Computed values

crystal & symmetry & case & theory & result \\
\hline
Al4SiC4 & P63mc & +1% uniaxial strain along [1-100] & r2SCAN meta-GGA & strain energy 1.173 meV/atom; axial stress under uniaxial loading (tensile positive) 3.342 GPa \\
FePd4Ni4 & C2/m & -1% biaxial strain in the (100) plane & SevenNet-l3i5 (machine-learned potential) & strain energy 2.533 meV/atom; mean biaxial stress (tension positive) -3.101 GPa \\
K2TlVSe4 & I-42m & -2% uniaxial strain along [001] & PET-OMat-S+D3(BJ) (machine-learned potential) & strain energy 2.050 meV/atom; axial stress under uniaxial loading (tensile positive) -1.119 GPa \\
ordered Sn0.5Ge0.4375Si0.0625 & P3m1 & under biaxial strain of +1% in the (11-20) plane & GFN1-xTB (tight binding) & strain energy 1.284 meV/atom; mean biaxial stress (tension positive) 0.836 GPa \\